Calculated properties

According to r2SCAN, Pd9InSb2 in P4/mmm, no. 123 has a colour CIELAB (L*) of 85, a colour CIELAB (a*) of 0.00, a colour CIELAB (b*) of 1 and a colour CIELAB (C*) of 1.

According to r2SCAN, Ca2Pt7AlAs3 in I-4m2, no. 119 has a colour CIELAB (L*) of 79, a colour CIELAB (a*) of -1, a colour CIELAB (b*) of 6 and a colour CIELAB (C*) of 6.

According to r2SCAN, Ca2YZn6 in P6/mmm has a colour CIELAB (L*) of 87, a colour CIELAB (a*) of 1, a colour CIELAB (b*) of 6 and a colour CIELAB (C*) of 6.

At the r2SCAN level, IrCuZnGa in F-43m, no. 216 shows a colour CIELAB (L*) of 77, a colour CIELAB (a*) of 5, a colour CIELAB (b*) of 8 and a colour CIELAB (C*) of 10.

At the r2SCAN level, Hf2CuGe in P21/m shows a colour CIELAB (L*) of 72, a colour CIELAB (a*) of -1, a colour CIELAB (b*) of 10 and a colour CIELAB (C*) of 11.

According to r2SCAN, Ca2Pt4InSi3 in P-4m2, no. 115 has a colour CIELAB (L*) of 81, a colour CIELAB (a*) of -2, a colour CIELAB (b*) of 6 and a colour CIELAB (C*) of 6.

According to r2SCAN, MgSc5N6 in C2/m, no. 12 has a colour CIELAB (L*) of 56, a colour CIELAB (a*) of -5, a colour CIELAB (b*) of -3 and a colour CIELAB (C*) of 6.

At the r2SCAN level, MgZn5Ga6 in P2/m, no. 10 shows a colour CIELAB (L*) of 95, a colour CIELAB (a*) of 0.00, a colour CIELAB (b*) of -1 and a colour CIELAB (C*) of 1.

According to r2SCAN, CaMg2Cu in Cmcm has a colour CIELAB (L*) of 86, a colour CIELAB (a*) of -3, a colour CIELAB (b*) of -6 and a colour CIELAB (C*) of 6.

At the r2SCAN level, LaYNi2P2 in P-3m1, no. 164 shows a colour CIELAB (L*) of 68, a colour CIELAB (a*) of -2, a colour CIELAB (b*) of 1 and a colour CIELAB (C*) of 2.

According to r2SCAN, Zr3Ni2Zn9 in Immm has a colour CIELAB (L*) of 77, a colour CIELAB (a*) of -1, a colour CIELAB (b*) of 2 and a colour CIELAB (C*) of 2.

According to r2SCAN, Mg3Zn2Ga in Cmmm has a colour CIELAB (L*) of 90, a colour CIELAB (a*) of 7, a colour CIELAB (b*) of 3 and a colour CIELAB (C*) of 7.